DFT results

Task: estimate the r²SCAN+rVV10 result for amorphous Hf54Zr46 oxynitride with 50% N (remark: a learned potential made the glass).
Answer: clamped-ion relative permittivity 6.40 and εs 30.5

Task: estimate the r²SCAN result for Bi1 Mg4 Sn2 in No. 11.
Answer: wavelength of the reflectance dip 570 nm and reflectivity at the bottom of the spectral dip 64 %